DFT results

| Compound | Space group | Case | Functional | Remark | Result |
|---|---|---|---|---|---|
| ordered Cd₀.₅Hg₀.₂₅Zn₀.₂₅S₀.₇₅Se₀.₂₅ | Pm, no. 6 | - | r²SCAN | - | direction-averaged hole mass m_h (harmonic mean) 0.308 mₑ; highest Gamma-point phonon wavenumber of the calculated cell 301.4 cm^-1; mixing energy relative to Cd₃ZnS₃Se and Hg₃ZnS₃Se in the Pm structure 2.511 meV/atom |
| BaSrMgB₂S₆ | Cm, no. 8 | - | TASK | doubtful | direction-averaged hole mass m_h (harmonic mean) 0.744 mₑ |
| Ag₂BiGaO₄ | P3̄m1, no. 164 | - | MS-B86bl | - | direction-averaged hole mass m_h (harmonic mean) 1.679 mₑ |
| Li₂SnSe₂Te | Cmc2₁, no. 36 | at 0.5 GPa | PBEsol | - | direction-averaged hole mass m_h (harmonic mean) 0.532 mₑ |
| Cd₆S₅Te | P3m1, no. 156 | - | EV93 | - | direction-averaged hole mass m_h (harmonic mean) 0.379 mₑ |
| anti-K2NiF4-type Ca₄Bi₂O | - | - | vdW-DF-C09 | - | direction-averaged hole mass m_h (harmonic mean) 0.184 mₑ |
| Ga₂ScB₃N₆ | P6̄2m, no. 189 | - | SCAN | doubtful | direction-averaged hole mass m_h (harmonic mean) 1.016 mₑ |
| hexagonal SrNiO₃ | P6₃/mmc, no. 194 | - | PBEsol | - | direction-averaged hole mass m_h (harmonic mean) 3.253 mₑ; median energy of optical excitations 2.962 eV |
| K₂ZnCdSTe₂ | Cm, no. 8 | - | PBEsol | - | direction-averaged hole mass m_h (harmonic mean) 0.443 mₑ; modulus of rigidity (Hill average) 9.16 GPa; Young's modulus (Voigt–Reuss–Hill average) 23.99 GPa; highest Gamma-point phonon wavenumber of the calculated cell 340.3 cm^-1; mixing energy relative to K₂Cd₂STe₂ and K₂Zn₂STe₂ in the C2/m structure 6.246 meV/atom; Poisson's ratio from the Hill-averaged bulk and shear moduli 0.310 |
| Nb2O5 | C2/m | +3.38% shear strain between [100] and [010] | rSCAN | - | direction-averaged hole mass m_h (harmonic mean) 1.227 mₑ |
| CuInGa₄Se₈ | P4̄2m, no. 111 | - | PBEsol | doubtful | direction-averaged hole mass m_h (harmonic mean) 0.969 mₑ |
| Li2AlGaS3Se | P1 | - | PBEsol | - | direction-averaged hole mass m_h (harmonic mean) 0.637 mₑ; modulus of rigidity (Hill average) 20.29 GPa; Young's modulus (Voigt–Reuss–Hill average) 52.92 GPa; highest Gamma-point phonon wavenumber of the calculated cell 429.5 cm^-1; mixing energy relative to Li₂Ga₂S₃Se and Li₂Al₂S₃Se in the C2 structure 0.840 meV/atom; Poisson's ratio from the Hill-averaged bulk and shear moduli 0.304 |
| Pb4Zn2S3Se3 | C2/m | - | vdW-DF-cx | doubtful: the gap is so narrow that the bands may be inverted | direction-averaged hole mass m_h (harmonic mean) 0.199 mₑ |
| SnBiF₅ | C2/c, no. 15 | - | PBEsol+D3(BJ) | doubtful | direction-averaged hole mass m_h (harmonic mean) 0.757 mₑ |
| PoBiBr | P3m1, no. 156 | +3% uniaxial strain along [11-20] | r2SCAN+D3(BJ) | - | direction-averaged hole mass m_h (harmonic mean) 0.920 mₑ; median energy of optical excitations 3.292 eV; ΔE vs. the undeformed cell 3.650 meV/atom; longitudinal stress in uniaxial tension (+) or compression (−) 1.094 GPa |
| MgIn₂SiO₆ | R3̄, no. 148 | - | r²SCAN | - | direction-averaged hole mass m_h (harmonic mean) 2.051 mₑ; highest Gamma-point phonon wavenumber of the calculated cell 743.1 cm^-1 |